Simulation summary

a-Ta₂₂.₁Zn₁₁.₄O₆₆.₆ by r2SCAN with HSE06's shift (remark: a learned potential made the glass) -> calculated Eg (Tauc) 4.694 eV, refractive index n at λ = 633 nm 2.064
a-Si₂₉.₇Zr₃.₇O₆₆.₇ by r2SCAN with HSE06's shift (remark: a learned potential made the glass) -> calculated Eg (Tauc) 6.347 eV, refractive index n at λ = 633 nm 1.531